r2SCAN gives Au₂Rh₂Ca₅ (Cmce, No. 64) a (ρλ)_max (worst transport axis) of 36.6 ×10⁻¹⁶ Ω m².
r2SCAN predicts that Au₅Ba₈ (C2/m, No. 12) has a (ρλ)_max (worst transport axis) of 37.4 ×10⁻¹⁶ Ω m².